DFT results

amorphous Se0.84As0.16 by r2SCAN+rVV10 (remark: a learned potential made the glass) => electronic dielectric constant 7.69, static dielectric constant 9.56
C4H8N2OS (P21/c) by r2SCAN+rVV10 => bulk modulus 14 GPa
Sc6PtCu2 (Immm) by DFT (r2SCAN) => electrons per atom (filled shells, Sc 3d) 1.9, band centre from the Fermi level (filled shells, Sc 3d) -1.44 eV, electrons per atom (filled shells, Pt 5d) 8.9, band centre from the Fermi level (filled shells, Pt 5d) -3.80 eV, electrons per atom (filled shells, Cu 3d) 9.7, band centre from the Fermi level (filled shells, Cu 3d) -3.57 eV
2H-LiNbS2 by DFT (r2SCAN) => hole mass (in the ab plane) 0.56 m_e, hole mass (along c) 0.64 m_e
alpha-lithium aluminate (R-3m, no. 166), electrons by HSE06 + spin-orbit coupling => Seebeck coefficient at 300 K (doping 1e+18 per cm³) -411 μV/K, Seebeck coefficient at 300 K (doping 1e+19 per cm³) -219 μV/K, Seebeck coefficient at 300 K (doping 1e+20 per cm³) -72 μV/K
LuIr2(100) [Fd-3m]/Bi2Te2Se(0001) [R-3m] interface by r2SCAN+rVV10 (remark: this method failed a lab check: work of separation) => work of separation 1.85 J/m²
ZrVNi4Ga2 (P4/mmm, no. 123) by MGGAC => density of states within about 0.4 eV of the Fermi level 0.684 states/eV per atom
Y3Mg2Ir2PtZn (Amm2) by DFT (r2SCAN) => mean Bader charge (Y) 1.67 e, mean Bader charge (Mg) 1.47 e, mean Bader charge (Ir) -2.61 e, mean Bader charge (Pt) -2.70 e, mean Bader charge (Zn) -0.03 e
B4N3P (Cm, no. 8) by PBEsol+D3 => calculated smallest direct gap 0.838 eV
Bi3NbO5 (P-1, no. 2) by r2SCAN+rVV10 => density 8.63 g/cm³, energy above competing phases 54 meV/atom, cohesive energy 4.95 eV/atom, states at Fermi level 0.08 per eV per atom
N (P63/mmc) by rev-vdW-DF2 => mean electron mass 1.80 electron masses
HgO (P3221) by r2SCAN+rVV10 and r2SCAN (remark: signs depend on the cell's orientation) => piezoelectric stress coefficient (e11) -0.02 C/m², piezoelectric stress coefficient (e14) -0.02 C/m²
Sc2CoNiAl (Imm2, no. 44) by DFT (r2SCAN) => states at the Fermi level per eV per atom of its element (Sc 3d) 0.65, states at the Fermi level per eV per atom of its element (Co 3d) 0.71, states at the Fermi level per eV per atom of its element (Ni 3d) 0.36, states at the Fermi level per eV per atom of its element (Al 3p) 0.54
Ti2FePtSb2 (I-42d), As on Sb's site, in the growth that favours it most by r2SCAN with HSE06 band edges => formation energy with Fermi level at valence band top (charge 0) 0.48 eV
Ba2(BO3)Br (P-3m1, no. 164), T = 300 K by DFT (r2SCAN) => frequency below which heat is carried in 100 nm grains (50%) 49 cm-1, frequency below which heat is carried in 100 nm grains (90%) 135 cm-1
NiIr4 (I4/m, no. 87) by DFT (r2SCAN) => plasma frequency 5.53 eV, rms Fermi velocity 3.94 ×10⁵ m/s, resistivity times mean free path 6.91 ×10⁻¹⁶ Ω m², lowest plasma frequency 5.49 eV, highest plasma frequency 5.61 eV, resistivity times mean free path along best axis 6.80 ×10⁻¹⁶ Ω m²
spinel tin nitride, substitutional carbon on the nitrogen site, equilibrated with the crystal's decomposition phases by r2SCAN with HSE06 band edges => formation energy with Fermi level at valence band top (charge +3) 1.64 eV, formation energy with Fermi level at valence band top (charge 0) 3.30 eV, formation energy with Fermi level at valence band top (charge -1) 4.56 eV
HgZn2S2Se (R3m, no. 160) by EV93 => hole mass (harmonic mean over directions) 0.337 m_e
triclinic silver dimolybdate (1-11), O-terminated, with Ag beneath, from the bulk band edges by DFT (r2SCAN) => surface electron affinity 4.14 eV
CrICl2 (C2/m, no. 12) by r2SCAN+U+rVV10 => net moment 0.00 μB per atom
PtTiNb2S8 (P3m1, no. 156), neutral vacancy on the niobium sublattice (site 1 of 2), cell size N_atoms = 36 by PBEsol+DMFT => largest lasting moment of a d shell in the paramagnet 0.168 μB, largest instantaneous moment of a d shell 1.671 μB
Ag2BeSiTe4 (I-4), at 300 K by r2SCAN+rVV10 => lattice thermal conductivity (a) 1.6 W/(m K), lattice thermal conductivity (b) 1.6 W/(m K), lattice thermal conductivity (c) 1.3 W/(m K)
K3Mn5Al3SbO18 (P1) by r2SCAN+rVV10 => volume 13.7 Å³ per atom
ScTiGe4 (Amm2) by DFT (r2SCAN) => quadrupole coupling size (Ti) 5.45 MHz, highest NQR line (Ti) 1.10 MHz